UNi4Pt (R3m); r²SCAN; unit cell volume (hexagonal axes, Z = 3): 246.3 Å³
Ge3MoN3 (P-1); r²SCAN; conventional cell volume: 771.1 Å³; number of formula units Z: 8; volume per atom: 13.77 Å³